Calculated properties

compound; symmetry; case; method; remark; result
NaFeSe2O8; C2/m, #12; hydrogen on the oxygen site (site 3 of 3), 1 of 24 replaced; PBEsol; -; "calculated largest spacing between adjacent energy levels near the Fermi level 0.595 eV; calculated HOMO-LUMO energy gap ΔEHL 0.050 eV"
Ti2Co2Au; P4/mbm; -; r²SCAN; -; "11 component of the elastic stiffness tensor in Voigt notation 275 GPa; 12 component of the elastic stiffness tensor in Voigt notation 146 GPa; 13 component of the elastic stiffness tensor in Voigt notation 105 GPa; 33 component of the elastic stiffness tensor in Voigt notation 224 GPa; 44 component of the elastic stiffness tensor in Voigt notation 75.5 GPa; 66 component of the elastic stiffness tensor in Voigt notation 95.2 GPa"
Sr2NiGe3; Fmmm; -; r²SCAN; -; "reflectance (λ = 450 nm) 41 %; reflectance (λ = 550 nm) 40 %; reflectance (λ = 633 nm) 40 %; reflectance (λ = 650 nm) 40 %"
Ca4TiSiO8; Cmmm; -; r²SCAN; doubtful; CBM effective mass 1.23 m_e
Y6Pt7Ag; R-3, #148; (3-2-12) surface plane; r²SCAN; -; γ_surf 1.2 J/m²
NH4GdP4O12; C2/c, #15; -; r²SCAN; -; "valence band effective density of states Nv at 300 K 1.1e+21 cm⁻³; energy separation to the next valence band of the same spin 0.00 eV; energy spacing ΔE between the α- and β-spin valence-band tops 0.00 eV"
Cd4OS3; Pmn2_1, #31; -; SevenNet-l3i5 (machine-learned potential); -; "G_VRH 16.16 GPa; Young's modulus (Voigt–Reuss–Hill average) 44.55 GPa; ν (Hill average) 0.379; isotropic aggregate VP 4.085 km/s; isotropic aggregate VS 1.805 km/s; elastic-constant Debye temperature TD 211.7 K"
Pt2Ag2B; P4/mbm; -; r²SCAN; -; "intraband plasma frequency 4.49 eV; RMS Fermi velocity 9.46 ×10⁵ m/s; ρλ 23.9 ×10⁻¹⁶ Ω m²; min. plasma freq. 3.68 eV; largest principal plasma frequency 5.77 eV; product of bulk resistivity and mean free path (ρ0λ) along the optimal axis 14.8 ×10⁻¹⁶ Ω m²"